{"compound": "MnRhAs2", "space_group": "Pmn2_1", "method": "r2SCAN with spin–orbit coupling", "spin magnetisation [T]": 0.62}
{"compound": "SrMgSF2", "space_group": "P4mm", "method": "r2SCAN", "bulk over shear modulus": 2.25, "longitudinal sound speed [km/s]": 5.46, "transverse sound speed [km/s]": 2.88, "mean sound speed [km/s]": 3.22, "Debye temperature [K]": 370, "minimum lattice thermal conductivity [W/(m K)]": 0.93}